Simulation summary

MnPtSe₄ (space group No. 12)
functional: r²SCAN+rVV10
conventional cell volume (12 atoms): 254.9 Å³

wurtzite-stannite Ag₂HgSnSe₄
functional: r²SCAN+rVV10
cell volume (16 atoms): 442.6 Å³

LiNbO3-type nickel titanate
functional: r²SCAN+U
cell volume V (hexagonal axes, Z = 6): 303.3 Å³

Rh2AgIn3 (space group P4/mmm)
functional: DFT-PBEsol
unit cell volume (Z = 1): 103.4 Å³

Ru₃PtPdSi₅ (space group No. 99)
functional: DFT-r2SCAN
volume of the unit cell: 130.9 Å³
number of formula units Z: 1

Zr5Au3 (space group P4/mmm)
functional: DFT-r2SCAN
volume of the unit cell: 166.6 Å³
number of formula units Z: 1
volume per atom: 20.82 Å³

RbMg4SbBi2 (space group P4/mmm)
functional: SevenNet-l3i5 (machine-learned potential)
conventional cell volume: 260.8 Å³
number of atoms in the cell: 8

Mo₂SiC (space group No. 44)
functional: DFT-r2SCAN
volume of the unit cell: 95.69 Å³
number of atoms in the cell: 8
volume per atom: 11.96 Å³

Ba2CuSi (space group R3m)
functional: AM05
unit cell volume (hexagonal axes): 420.6 Å³
number of formula units Z: 3

Ti₄Bi₂Sb₅As (space group No. 38)
functional: DFT-HSE06
unit cell volume: 509.6 Å³
number of atoms in the cell: 24

Fr2Ac3SbPo4 (space group R-3m)
functional: r²SCAN+rVV10
volume of the unit cell (hexagonal axes, Z = 6): 2807 Å³

HfZrO₂F₄ (space group No. 44)
functional: DFT-r2SCAN
unit-cell volume: 207.4 Å³
number of formula units Z: 2

Sr₂Cu₂In (space group No. 65)
functional: DFT-r2SCAN
volume of the unit cell: 260.7 Å³
number of atoms in the cell: 10

NaSbOCl₄ (space group No. 12)
functional: BEEF-vdW
unit-cell volume (14 atoms): 347.7 Å³

MgCaO₂ (space group No. 156)
functional: MACE-MPA-0 (machine-learned potential)
cell volume V: 243.0 Å³
number of formula units Z: 4

Pt₃Si (space group No. 140)
functional: DFT-r2SCAN
unit cell volume (16 atoms): 235.7 Å³

Mo₄Mn₅CrNi₂ (space group No. 12)
functional: DFT-PBEsol
unit cell volume (24 atoms): 288.0 Å³
volume per atom: 12.00 Å³

Pd₅PbSe₂ (space group No. 139)
functional: DFT-r2SCAN
cell volume: 306.9 Å³
number of atoms in the cell: 16
volume per atom: 19.18 Å³

Be(BF₄)₂ (beryllium tetrafluoroborate) (space group No. 122)
functional: DFT-r2SCAN
conventional cell volume: 659.1 Å³
number of formula units Z: 4

rutile ruthenium dioxide
functional: DFT-r2SCAN
cell volume V (6 atoms): 62.56 Å³
volume per atom: 10.43 Å³

SnSi23 (space group P3m1)
functional: DFT-r2SCAN
conventional cell volume (Z = 1): 496.3 Å³

Ba₃NiNb₂O₉ (barium nickel niobate) (space group No. 194)
functional: DFT-PBEsol
conventional cell volume: 410.7 Å³
number of atoms in the cell: 30
volume per atom: 13.69 Å³

AgSc₇Hf₁₆N₁₆ (space group No. 69)
functional: DFT-r2SCAN
conventional cell volume (160 atoms): 2254 Å³

Zr₂Ga₂Al (space group No. 12)
functional: DFT-r2SCAN
cell volume V (Z = 4): 365.8 Å³